Computed values

When FeSi-type ruthenium monosilicide (P2₁3, No. 198) is calculated with r2SCAN meta-GGA, the theoretical density is 8.24 g/cm^3, the E_compound − E_competing phases is -77 meV/atom and the atomization energy per atom is 6.14 eV/atom. Experiment gives it a density of 8.25 g/cm³ (FeSi type).
We ran r2SCAN+rVV10 on C₁₃H₁₈ClNO₂S (P1̄, No. 2) and found that its m_e* is 14.00 m0.
When Dy1 Fe10 V2(101) surface (Immm, No. 71) is calculated with r2SCAN meta-GGA, the γ_surf is 2.27 J m⁻².
We ran r2SCAN+U+rVV10 on Cl5 K2 Li1 Mn1 (Cmc2₁, No. 36) and found that its ΔE to next VB (same spin) is 0.00 eV.
We ran r2SCAN meta-GGA on La5In2Si (Pbam) and found that its width of the hyperbolic region is 0.00 eV and its average interband ε₂ between 800 and 2500 nm is 39.
We ran r2SCAN meta-GGA on Sc2Se3 (Fddd) and found that its bulk elastic modulus is 52 GPa.
When Ba2 In3 Zn1 (Cm, No. 8) is calculated with GGA-PBEsol, the atomic volume is 29.6 Å³/atom.
We ran r2SCAN+U on Cr1 O6 Pb2 U1 (C2/m, No. 12) and found that its ΔE to next VB (same spin) is 0.06 eV.
We ran GGA-PBEsol on Al2 La1 Y1 (P4/mmm, No. 123) and found that its resistivity–mean free path product in the basal plane is 21.47 10⁻¹⁶ Ω m², its c-axis resistivity–mean free path product is 27.26 10⁻¹⁶ Ω m² and its Poisson's ratio from the Hill-averaged bulk and shear moduli is 0.257.
When Ca3 Pd3 Sn1 (Cmcm, No. 63) is calculated with r2SCAN meta-GGA, the ε′(633 nm) is -5.8 and the imaginary permittivity ε″ at 633 nm is 8.9.
When La2 Pd1 Pt2 Sn3 Y1 (Amm2, No. 38) is calculated with r2SCAN meta-GGA, the position of the reflectivity dip is 410 nm and the dip reflectance is 45 %.
We ran r2SCAN meta-GGA on Cu1 Rh1 S4 Si1 (Imma, No. 74) (600 K) and found that its frequency ω at which the normalized cumulative κ_L reaches 50% is 58 cm-1 and its frequency ω at which the normalized cumulative κ_L reaches 90% is 174 cm-1.
When Hf2TaN2 (R3m) is calculated with DFT-LDA (remark: doubtful: it includes the strain energy of another functional's geometry), the E_form is -1.43 eV/atom.
We ran r2SCAN meta-GGA on Li4 Np1 Sc3 Se8 (R3̄m, No. 166) and found that its m_e* is 0.66 m0.
When copper germanium sulfide (Cmc2₁, No. 36) is calculated with r2SCAN meta-GGA, the bulk elastic modulus is 82 GPa.
When Cl6 Ge1 In1 Tl1 (P312, No. 149) is calculated with r2SCAN+rVV10, the size of the Cl NMR quadrupolar coupling C_Q is 19.4 MHz and the position of the highest-frequency peak in the chlorine NQR spectrum is 10.7 MHz.
We ran r2SCAN with HSE06's shift on amorphous As46Ge21Se33 (remark: a learned potential made the glass) and found that its index of refraction at 1550 nm is 3.244.
We ran r2SCAN+U+rVV10 on the (100) surface of CdMnGeO4 (Pnma) and found that its E_vac − E_VBM is 4.54 eV.
We ran r2SCAN with HSE06 band edges on Zn vacancy in BaZnTe2O7 (Ama2) (in the growth that favours it most) and found that its formation energy ΔE_f with the Fermi level at the center of the bandgap is 3.08 eV.
When Al2 Cr1 Ga1 O12 Si1 V1 (P1̄, No. 2) is calculated with HSE06 hybrid DFT, the calculated direct band gap is 2.58 eV.
When Sc1 Te2 (Immm, No. 71) is calculated with r2SCAN+rVV10, the stiffness coefficient c44 is 25.7 GPa, the stiffness coefficient c55 is 47.7 GPa and the stiffness coefficient c66 is 9.9 GPa.
When magnesium iodate (P2₁, No. 4) (600 K) is calculated with r2SCAN meta-GGA, the a-axis lattice thermal conductivity of a single 100 nm grain is 1.5 W/m·K, the lattice thermal conductivity along the b axis within a single 100 nm grain is 0.83 W/m·K and the grain-interior phonon thermal conductivity parallel to c at 100 nm grain size is 1.5 W/m·K.
We ran r2SCAN meta-GGA on C1 S1 Ti1 Zr1 (P6̄m2, No. 187) and found that its electron occupation of the 4d subshell per zirconium atom is 3.0, its band center ε_4d − E_F of occupied Zr states is -3.73 eV, its electron occupation of the 3d subshell per titanium atom is 2.8, its band center ε_3d − E_F of occupied Ti states is -3.09 eV, its electron occupation of the 2p subshell per carbon atom is 3.4 and its band center ε_2p − E_F of occupied C states is -3.55 eV.
We ran r2SCAN+rVV10 on As1 P1 Sr3 (P2₁/c, No. 14) (600 K) and found that its frequency at 50% cumulative lattice thermal conductivity for 100 nm grains is 39 cm-1 and its frequency at 90% cumulative lattice thermal conductivity for 100 nm grains is 132 cm-1.
When CsLiTiBr6 (P312) is calculated with r2SCAN+rVV10 shifted to the HSE06 gap, the long-wavelength refractive index is 1.92, the electronic dielectric constant is 3.69, the index of refraction at 589 nm is 2.07, the birefringence in the long-wavelength limit is 0.030, the Δn at 589 nm is 0.073 and the Abbe number V_d is 5.6.
When a neutral selenium-site vacancy (V(Se)) in P2 Se1 Sr4 (Fd3̄m, No. 227) (Se-rich regime) is calculated with r2SCAN+rVV10, the unrelaxed formation energy E_f is 4.45 eV and the total moment difference (final − initial) is 0.0 Bohr magnetons.
When Sc5 Ti1 Zn6 (Cmmm, No. 65) is calculated with r2SCAN meta-GGA, the average net Bader charge per Sc atom is 1.44 e, the average net Bader charge per Ti atom is 0.98 e and the average net Bader charge per Zn atom is -1.36 e.
We ran r2SCAN+rVV10 on Cu1 In2 Li1 Se4 (I4̄, No. 82) and found that its E_hull is 5 meV/atom, its atomization energy per atom is 3.51 eV/atom and its theoretical density is 5.13 g/cm^3.
We ran HSE06 with spin–orbit coupling on Ge1 Sb2 Se4 (R3̄m, No. 166) and found that its σ/τ (undoped, 300 K) is 0.0018 ×10¹⁸ per Ω m s, its σ/τ (undoped, 600 K) is 0.097 ×10¹⁸ per Ω m s and its σ/τ (undoped, 900 K) is 0.55 ×10¹⁸ per Ω m s.
We ran optB86b-vdW on Ir1 Li2 Mg1 (P4/mmm, No. 123) (remark: doubtful) and found that its density of states within about 0.2 eV of the Fermi energy is 0.456 states/eV per atom and its mean Fermi speed is 5.525 10⁵ m/s.
We ran r2SCAN meta-GGA on As1 P1 Pt1(210) surface (P2₁3, No. 198) (P-terminated, with P and 2 Pt beneath, from the bulk band edges) and found that its conduction band minimum below the vacuum level is 4.56 eV.
When As in place of Si at the interface of NiSi(100) on Si(111) (1.3×10¹⁴ per cm²) is calculated with HSE06 hybrid DFT (remark: a nearly equal site gives another shift; the contact is strongly strained; an idealized interface; the same calculation in r2SCAN failed its lab check), the energy change on moving the impurity from the main interface site to a substitutional site in the silicon interior is 0.64 eV, the E_rel (substitutional, Si atomic layer 3, main interface site = 0) is 0.13 eV, the site energy w.r.t. the main interface site (substitutional, 1st Si atomic layer) is -0.01 eV and the energy at the Si site in bulk NiSi relative to the main interface site is 0.63 eV.